First-principles data

r2SCAN meta-GGA gives orthorhombic NbV3W2 (Cmmm) a g(EF) of 1.20 per eV per atom.

GGA-PBEsol predicts that CsRbHg2SbP (P-3m1) has a C44 of 11.13 GPa, a Hill-averaged Poisson ratio of 0.254, a longitudinal wave speed cL in a polycrystal of 2.751 km/s, a vt (polycrystal) of 1.579 km/s and a ΘD (elastic) of 160.7 K.